DFT results

MgIr2Zn6 in R-3m / PET-OMat-S (machine-learned potential) / lowest optical phonon at the zone centre (negative if imaginary) 12.67 cm⁻¹
Zr2Pt2GaBi in I-42d, -1% isotropic strain within the (110) plane / PET-OMAD-S (machine-learned potential) / energy relative to the unstrained cell 3.064 meV/atom / mean in-plane stress, positive in tension -2.431 GPa